First-principles data

| crystal | space group | case | theory | remark | result |
|---|---|---|---|---|---|
| ordered CaZnGe0.5Sn0.5 | P-6m2, No. 187 | - | HSE06 | - | density of states N(E) averaged over approximately EF ± 0.2 eV 0.140 states/eV per atom; GH 37.80 GPa; VRH Young's modulus 89.74 GPa; stiffness matrix element C11 133.6 GPa; stiffness matrix element C12 37.85 GPa; stiffness matrix element C13 19.26 GPa |
| KLiHgF6 | P312, No. 149 | - | TPSS | - | density of states N(E) averaged over approximately EF ± 0.2 eV 1.130 states/eV per atom |
| Lu2C | P-3m1, No. 164 | - | r2SCAN+D3(BJ)-ATM | - | density of states N(E) averaged over approximately EF ± 0.2 eV 0.609 states/eV per atom; Fermi velocity averaged over the Fermi surface 2.453 10⁵ m/s; intraband plasma frequency ωp (isotropic average) 2.457 eV; intraband plasma frequency ωp (E ∥ ab) 2.713 eV; Drude ħω_p (c-axis component) 1.840 eV; direction-averaged ρλ 24.75 10⁻¹⁶ Ω m² |
| ZrV2Se6 | P-31m, No. 162 | - | rev-vdW-DF2 | - | density of states N(E) averaged over approximately EF ± 0.2 eV 0.636 states/eV per atom; spin polarization near the Fermi level 63.29 %; largest local magnetic moment (spin contribution) 1.086 μB |
| TaGa2Al | I4/mmm | - | WC | - | density of states N(E) averaged over approximately EF ± 0.2 eV 0.194 states/eV per atom; Fermi velocity averaged over the Fermi surface 3.429 10⁵ m/s |
| Mo3B4 | Immm | - | WC | - | density of states N(E) averaged over approximately EF ± 0.2 eV 0.444 states/eV per atom |
| ZrSnSSe3 | Pmn21, No. 31 | isolated sheet, 1 layer | LDA | - | density of states N(E) averaged over approximately EF ± 0.2 eV 0.184 states/eV per atom |
| V2MoTe6 | C2/m, No. 12 | -0.75% uniaxial strain along [100] | r2SCAN+D3(BJ) | doubtful | density of states N(E) averaged over approximately EF ± 0.2 eV 0.348 states/eV per atom |
| ZrRh2Au | P4/mmm, No. 123 | - | r2SCAN | - | density of states N(E) averaged over approximately EF ± 0.2 eV 0.799 states/eV per atom; Fermi velocity averaged over the Fermi surface 3.260 10⁵ m/s |
| Sc3Al4Ge2 | P-62m, No. 189 | on the lattice of Y3Al4Ge2 | LDA | - | density of states N(E) averaged over approximately EF ± 0.2 eV 0.549 states/eV per atom |
| Ba2SrCa | P4mm | - | HISS | - | density of states N(E) averaged over approximately EF ± 0.2 eV 0.831 states/eV per atom; Fermi velocity averaged over the Fermi surface 2.382 10⁵ m/s |
| Ba2Zn4Bi3P | C222, No. 21 | +3% biaxial strain in the (001) plane, other dimensions held | optB88-vdW | doubtful | density of states N(E) averaged over approximately EF ± 0.2 eV 0.266 states/eV per atom |
| ScFe4P2 | P42/mnm, No. 136 | (001) facet, 3.5 Å film | PBEsol | - | density of states N(E) averaged over approximately EF ± 0.2 eV 1.219 states/eV per atom; spin polarization near the Fermi level -35.95 %; largest local magnetic moment (spin contribution) 2.409 μB |
| Co2NiAl | P4/mmm, No. 123 | at 6 GPa | HSE06 | - | density of states N(E) averaged over approximately EF ± 0.2 eV 0.256 states/eV per atom; spin polarization near the Fermi level -0.77 %; largest local magnetic moment (spin contribution) 1.950 μB |
| ordered Sr0.5Ca0.5HgSn | P3m1, No. 156 | - | r2SCAN | - | density of states N(E) averaged over approximately EF ± 0.2 eV 0.134 states/eV per atom; GH 27.49 GPa; VRH Young's modulus 68.45 GPa; stiffness matrix element C11 92.23 GPa; stiffness matrix element C12 42.95 GPa; stiffness matrix element C13 26.29 GPa |
| VNi7Ge2 | I4/mmm, No. 139 | at 6 GPa | r2SCAN | - | density of states N(E) averaged over approximately EF ± 0.2 eV 0.422 states/eV per atom |
| W3Rh5 | Amm2 | - | PBEsol | doubtful: the average over energy may be far from the value at the Fermi level itself, and can even change the other way | density of states N(E) averaged over approximately EF ± 0.2 eV 0.806 states/eV per atom |
| L12 TiPd3 | Pm-3m, No. 221 | - | LDA | - | density of states N(E) averaged over approximately EF ± 0.2 eV 0.555 states/eV per atom; Fermi velocity averaged over the Fermi surface 2.117 10⁵ m/s |
| CuAl2-type Mo2B | - | - | mBEEF | - | density of states N(E) averaged over approximately EF ± 0.2 eV 0.651 states/eV per atom |
| Hf3Zr2N4 | C2/m, No. 12 | +1.2% biaxial strain in the (001) plane | PBEsol | - | density of states N(E) averaged over approximately EF ± 0.2 eV 0.402 states/eV per atom; E(ε) − E(0) 4.887 meV/atom; avg. in-plane stress (+ = tension) 5.033 GPa |
| Mg3La4Ge | P4/mmm, No. 123 | +0.5% biaxial strain in the (110) plane | PBEsol | - | density of states N(E) averaged over approximately EF ± 0.2 eV 0.955 states/eV per atom; E(ε) − E(0) 0.386 meV/atom; avg. in-plane stress (+ = tension) 0.452 GPa |
| SrPd2SiP | I4mm, No. 107 | on the lattice of SrPd2GeP | r2SCAN+SOC | - | density of states N(E) averaged over approximately EF ± 0.2 eV 0.424 states/eV per atom |
| CrB-type SrGe | - | (001) facet, 10.3 Å film | vdW-DF3-opt2 | - | density of states N(E) averaged over approximately EF ± 0.2 eV 0.418 states/eV per atom |
| Mo8Pd | I4/mmm, No. 139 | - | HISS | - | density of states N(E) averaged over approximately EF ± 0.2 eV 0.636 states/eV per atom |